DFT results

Formula & Symmetry & Method & Average sound velocity v_m [km/s] & Longitudinal sound velocity along the fastest direction [km/s] & Minimum acoustic velocity v_min over all propagation directions [km/s] & Polycrystalline specific acoustic impedance ρv_L [MRayl] & Cahill's glass limit of the phonon thermal conductivity at 300 K [W/mK] \\
\hline
Al2Ti2GeO9 & C2/c & r²SCAN & 5.65 & 9.84 & 4.61 & 41.9 & 1.61 \\